r²SCAN gives Rb2Li4UO6 [P-3m1] a unit cell volume of 182.0 Å³ and a number of atoms in the cell of 13.
r²SCAN predicts that CoRu2Ni3Si6 [P4mm] has a unit cell volume of 142.7 Å³ and a number of formula units Z of 1.